Calculated properties

Crystal  Symmetry  Functional  Result
Ta3CuAl2  Pm, No. 6  r2SCAN  cell volume (6 atoms) 98.35 Å³
Sr4S3O  C2/m, No. 12  r2SCAN  cell volume (Z = 2) 397.5 Å³
ZrNb2Mo  P4/mmm  PBEsol  cell volume (Z = 1) 71.75 Å³
Na2AgAsSeS3  Cm, No. 8  r2SCAN  cell volume (Z = 2) 381.6 Å³
LiCu2Ag2Zn4  Immm, No. 71  PBEsol  cell volume 246.8 Å³; number of atoms in the cell 18; volume per atom 13.71 Å³
LaRu2BGe2  P4/mmm, No. 123  PBEsol  cell volume (6 atoms) 96.07 Å³; volume per atom 16.01 Å³
LaNi  Cmcm, No. 63  RPBE  cell volume 191.6 Å³; number of formula units Z 4
Ag3TlTiS4  P-43m  HSE06  cell volume 237.8 Å³; number of atoms in the cell 9; volume per atom 26.42 Å³